Calculated properties

Within r2SCAN, Fe4AlSi3 [P4/mmm, #123] is found to have an energy above the convex hull of 1 meV/atom, an E_coh per atom of 4.83 eV per atom, a total density of states (TDOS) at E_F of 0.26 per eV per atom, a bare Sommerfeld coefficient of 4.96 mJ/(mol K²) and a ρ of 6.69 g/cm^3.

Within r2SCAN, La2Cu4ZnSi3 [P-4m2, #115] is found to have an energy above the convex hull of 16 meV/atom, an E_coh per atom of 4.42 eV per atom, a total density of states (TDOS) at E_F of 0.39 per eV per atom, a bare Sommerfeld coefficient of 9.2 mJ/(mol K²) and a ρ of 6.56 g/cm^3.

Sb3Te2Se2 [C2/m, #12] was studied in r2SCAN+rVV10, where its energy above the convex hull equals 80 meV/atom, its E_coh per atom equals 2.81 eV per atom, its total density of states (TDOS) at E_F equals 0.39 per eV per atom, its bare Sommerfeld coefficient equals 6.37 mJ/(mol K²), its ρ equals 6.05 g/cm^3 and its formation energy per atom including spin-orbit coupling equals -0.122 eV per atom.

LiNbPt6 [P4/mmm, #123] was studied in r2SCAN, where its energy above the convex hull equals 23 meV/atom, its E_coh per atom equals 5.89 eV per atom, its total density of states (TDOS) at E_F equals 0.66 per eV per atom, its bare Sommerfeld coefficient equals 12.48 mJ/(mol K²), its ρ equals 17.64 g/cm^3 and its formation energy per atom including spin-orbit coupling equals -0.607 eV per atom.